Calculated properties

Formula & Symmetry & Case & Method & Remark & Result \\
\hline
Ca$_9$Sn$_3$O$_2$ & #164 & - & derived from AMSET without the carriers' screening of phonons (r2SCAN's bands fitted to HSE06's, with spin-orbit coupling), and from the phonons' Boltzmann equation (r2SCAN) & - & maximum n-type thermoelectric figure of merit at 600 K (κ$_L$ scaled from 300 K) 0.381 \\
Li$_3$CuV$_4$O$_{12}$ & #5 & - & r2SCAN & - & electron DOS effective mass 4.7 m_0; CB effective density of states at 300 K 2.6e+20 cm⁻³; energy offset of the second conduction band from the first 0.02 eV; hole effective mass m$_p$* 9.4 m_0; m$_h$* (DOS) 8.7 m_0; effective density of states in the valence band at 300 K 6.4e+20 cm⁻³ \\
Bi$_4$CdS$_7$ & #8 & - & r2SCAN shifted to the HSE06 gap with spin–orbit coupling & - & static refractive index n(0) 3.60; electronic contribution to the dielectric constant 12.9; index of refraction at 589 nm 4.40; birefringence in the long-wavelength limit 0.469; birefringence Δn at 589 nm 0.528; lowest photon energy with direct absorption coefficient α$_{dir}$ ≥ 1 μm⁻¹ 1.05 eV \\
Rb3PrSm2Te6 & C2/m & - & r2SCAN+rVV10 & - & electron DOS effective mass 1.3 m_0; CB effective density of states at 300 K 3.8e+19 cm⁻³; energy offset of the second conduction band from the first 0.21 eV; hole effective mass m$_p$* 0.54 m_0; m$_h$* (DOS) 1.1 m_0; effective density of states in the valence band at 300 K 2.7e+19 cm⁻³ \\
Ba12PtAu6 & R-3 & - & r2SCAN & - & bulk modulus B$_0$ 21 GPa \\
Ag$_2$CuPSe$_4$ & #82 & silver vacancy, 2c site (0, 0.5, 0.25) & r2SCAN with HSE06 band edges & - & (0/-1) thermodynamic transition level above the valence band edge 0.06 eV; (0/-1) thermodynamic transition level below the conduction band edge 1.22 eV \\
LiSr2IO6 & Fm-3m & - & r2SCAN & - & energy above the convex hull 0.0 meV atom⁻¹; cohesive energy of the solid 4.37 eV per atom; density 5.45 g/cm^3; E$_{form}$ (SOC) -2.015 eV per atom \\
Cs$_3$Rb$_3$Au$_2$Br$_4$ & #12 & - & MACE-MPA-0 (machine-learned potential) & - & E$_f$ -1.37 eV per atom \\
CrB-type SrSi & #63 & - & MACE-MPA-0 (machine-learned potential) & - & frequency of the lowest Γ-point optical mode (negative values denote imaginary frequencies) 97.33 cm⁻¹ \\
BaSrSn2Sb & Imm2 & - & r2SCAN+rVV10 & - & electric field gradient (EFG) V$_{zz}$ at barium nuclei 6.03 ×10²¹ V/m²; barium electric field gradient (EFG) asymmetry parameter 0.27; magnitude of the Ba quadrupole coupling constant 34.4 MHz; highest ν$_{NQR}$(Ba) 17.4 MHz; electric field gradient (EFG) V$_{zz}$ at strontium nuclei 4.54 ×10²¹ V/m²; strontium electric field gradient (EFG) asymmetry parameter 0.35 \\
Sr$_2$Cu$_2$HfS$_5$(10$\bar{1}$) & #12 & terminated by Cu over S & r2SCAN & - & γ$_{surf}$ 0.35 J/m^2 \\
InGa$_4$Sb$_5$ & #82 & - & MACE-MPA-0 (machine-learned potential) & without LO-TO splitting & maximum zone-center phonon frequency (no LO-TO splitting) 198 cm⁻¹ \\
MgYCuAsP & P3m1 & 1 + 1 superlattice & mBJ & - & hole eff. mass (directional harmonic avg.) 0.474 m_0 \\
GaSb(110) [F$\bar{4}$3m]/Ca$_3$SnO(110) [Pm$\bar{3}$m] interface & - & - & r2SCAN+rVV10 & - & work of separation (WoS) 1.05 J/m^2; minimum distance across the interface d$_{min}$ 2.80 Å; dipole potential step across the interface 2.30 eV \\
Ag$_6$Mo$_{10}$O$_{33}$ & #2 & molybdenum vacancy, Wyckoff 2i, at 0.18 -0.0 0.68 in direct coordinates & HSE06 & further charges may be stable & (+1/-1) thermodynamic transition level above the valence band edge 0.41 eV; (+1/-1) thermodynamic transition level below the conduction band edge 2.71 eV; (-1/-2) thermodynamic transition level above the valence band edge 0.93 eV; (-1/-2) thermodynamic transition level below the conduction band edge 2.18 eV; (-2/-3) thermodynamic transition level above the valence band edge 2.27 eV; (-2/-3) thermodynamic transition level below the conduction band edge 0.84 eV \\
V2Ni6Pt & C2/m & - & r2SCAN & - & average Bader volume per V atom 9.1 Å^3; average Bader volume per Ni atom 11.2 Å^3; average Bader volume per Pt atom 17.3 Å^3 \\
sudburyite (PdSb) & #194 & - & r2SCAN & - & E$_f$ -0.43 eV per atom \\
V$_2$IBr$_3$ & #12 & - & r2SCAN+U+rVV10 & - & energy above the convex hull 14 meV atom⁻¹; density 4.65 g/cm^3; E$_{form}$ (SOC) -1.078 eV per atom \\
LiSmCu$_2$P$_2$ & #164 & holes in the valence band & HSE06 & - & thermopower at 600 K for a doping level of 1e+18 cm⁻³ -14 uV/K; thermopower at 600 K for a doping level of 1e+19 cm⁻³ -13 uV/K; thermopower at 600 K for a doping level of 1e+20 cm⁻³ -8 uV/K; thermopower at 600 K for a doping level of 1e+21 cm⁻³ 42 uV/K \\
Ba$_4$Ag$_2$SiSe & #123 & - & r2SCAN & - & V/N 32.7 Å^3/atom \\
Fe$_6$OF$_{11}$ & #8 & - & r2SCAN+U & - & B/G ratio 3.11; longitudinal acoustic velocity 6.15 km/s; v$_t$ 2.92 km/s; Debye sound velocity v$_D$ 3.29 km/s; Debye temperature 427 K; minimum lattice thermal conductivity 1.3 W m-1 K-1 \\
Sr2Rh & Pnma & - & r2SCAN & - & reflectivity at 450 nm 50 %; reflectivity at 550 nm 46 %; reflectivity at 633 nm 47 %; reflectivity at 650 nm 48 % \\
NbPd5Cu2 & I4/mmm & - & r2SCAN & - & L* (CIELAB colour) 83; CIE a* -1; b* value 0.00; chroma C* 1 \\
LaScGa2Al2 & P-3m1 & (10-10) surface, ending in GaAl over LaSc & r2SCAN & - & γ$_{surf}$ 1.33 J/m^2 \\